Calculated properties

Within PBE0, the point defect F_i^{×} in NaLaHf2O6 (Imm2, #44) (30 atoms/cell) is found to have a calculated ε(lowest unoccupied) − ε(highest occupied) of 3.493 eV, a total spin moment per cell of 1 Bohr magnetons and a maximum local spin moment of 0.535 Bohr magnetons.